Simulation summary

r2SCAN meta-GGA run on Ga₃AgSc₂ (Pmm2) (remark: metallic, and in good metals electrons carry most of the heat) finished: bulk over shear modulus = 1.64, longitudinal sound speed = 5.16 km/s, transverse sound speed = 2.99 km/s, mean sound speed = 3.32 km/s, Debye temperature = 377 K, minimum lattice thermal conductivity = 0.90 W/(m K)
r2SCAN+rVV10 run on Ba₆SeS₅ (C2/m) finished: bulk over shear modulus = 1.75, longitudinal sound speed = 4.25 km/s, transverse sound speed = 2.42 km/s, mean sound speed = 2.69 km/s, Debye temperature = 249 K, minimum lattice thermal conductivity = 0.49 W/(m K)
r2SCAN meta-GGA run on RbAlSiO4 (Pna21) finished: bulk over shear modulus = 1.58, longitudinal sound speed = 5.32 km/s, transverse sound speed = 3.11 km/s, mean sound speed = 3.45 km/s, Debye temperature = 414 K, minimum lattice thermal conductivity = 1.0 W/(m K)
r2SCAN+rVV10 run on KN₃H₈ (C222₁) finished: bulk over shear modulus = 1.74, longitudinal sound speed = 4.68 km/s, transverse sound speed = 2.67 km/s, mean sound speed = 2.97 km/s, Debye temperature = 427 K, minimum lattice thermal conductivity = 1.3 W/(m K)
r2SCAN+rVV10 run on Y₈SiAs₃Te₄ (R3̄m) (remark: metallic, and in good metals electrons carry most of the heat) finished: bulk over shear modulus = 1.55, longitudinal sound speed = 4.88 km/s, transverse sound speed = 2.88 km/s, mean sound speed = 3.19 km/s, Debye temperature = 317 K, minimum lattice thermal conductivity = 0.66 W/(m K)
r2SCAN meta-GGA run on In₄Ag₂PdBa (R3̄m) (remark: metallic, and in good metals electrons carry most of the heat) finished: bulk over shear modulus = 2.66, longitudinal sound speed = 3.27 km/s, transverse sound speed = 1.64 km/s, mean sound speed = 1.84 km/s, Debye temperature = 188 K, minimum lattice thermal conductivity = 0.43 W/(m K)
r2SCAN meta-GGA run on RhPS (P213) finished: bulk over shear modulus = 1.50, longitudinal sound speed = 7.35 km/s, transverse sound speed = 4.37 km/s, mean sound speed = 4.84 km/s, Debye temperature = 583 K, minimum lattice thermal conductivity = 1.5 W/(m K)
r2SCAN+rVV10 run on ordered Ga₀.₅Al₀.₅Sb (I4̄2d) finished: bulk over shear modulus = 1.70, longitudinal sound speed = 4.55 km/s, transverse sound speed = 2.61 km/s, mean sound speed = 2.90 km/s, Debye temperature = 282 K, minimum lattice thermal conductivity = 0.58 W/(m K)
r2SCAN meta-GGA run on Pd₂ZrSc (P4/mmm) (remark: metallic, and in good metals electrons carry most of the heat) finished: bulk over shear modulus = 4.48, longitudinal sound speed = 4.60 km/s, transverse sound speed = 1.91 km/s, mean sound speed = 2.16 km/s, Debye temperature = 244 K, minimum lattice thermal conductivity = 0.68 W/(m K)
r2SCAN+rVV10 run on VNb₃S₈ (R3̄m) (remark: metallic, and in good metals electrons carry most of the heat) finished: bulk over shear modulus = 1.77, longitudinal sound speed = 4.22 km/s, transverse sound speed = 2.40 km/s, mean sound speed = 2.67 km/s, Debye temperature = 293 K, minimum lattice thermal conductivity = 0.69 W/(m K)
r2SCAN meta-GGA run on Co₇Fe (Fm3̄m) (remark: metallic, and in good metals electrons carry most of the heat) finished: bulk over shear modulus = 2.24, longitudinal sound speed = 6.08 km/s, transverse sound speed = 3.21 km/s, mean sound speed = 3.59 km/s, Debye temperature = 482 K, minimum lattice thermal conductivity = 1.4 W/(m K)
r2SCAN meta-GGA run on EuNi4B (P6/mmm) (remark: metallic, and in good metals electrons carry most of the heat) finished: bulk over shear modulus = 2.15, longitudinal sound speed = 5.28 km/s, transverse sound speed = 2.83 km/s, mean sound speed = 3.16 km/s, Debye temperature = 405 K, minimum lattice thermal conductivity = 1.1 W/(m K)
r2SCAN meta-GGA run on AlZnCoTi (F4̄3m) (remark: metallic, and in good metals electrons carry most of the heat) finished: bulk over shear modulus = 2.04, longitudinal sound speed = 6.09 km/s, transverse sound speed = 3.32 km/s, mean sound speed = 3.70 km/s, Debye temperature = 465 K, minimum lattice thermal conductivity = 1.3 W/(m K)
r2SCAN meta-GGA run on KB₅O₉H₂ (P2₁/c) finished: bulk over shear modulus = 2.21, longitudinal sound speed = 5.26 km/s, transverse sound speed = 2.79 km/s, mean sound speed = 3.12 km/s, Debye temperature = 419 K, minimum lattice thermal conductivity = 1.2 W/(m K)
r2SCAN+U run on SnCoSr₂O₆ (P4/mmm) (remark: metallic, and in good metals electrons carry most of the heat) finished: bulk over shear modulus = 1.69, longitudinal sound speed = 6.92 km/s, transverse sound speed = 3.98 km/s, mean sound speed = 4.42 km/s, Debye temperature = 569 K, minimum lattice thermal conductivity = 1.5 W/(m K)
r2SCAN meta-GGA run on YZn2Sn2 (Cmcm) (remark: metallic, and in good metals electrons carry most of the heat) finished: bulk over shear modulus = 1.81, longitudinal sound speed = 4.12 km/s, transverse sound speed = 2.33 km/s, mean sound speed = 2.59 km/s, Debye temperature = 278 K, minimum lattice thermal conductivity = 0.64 W/(m K)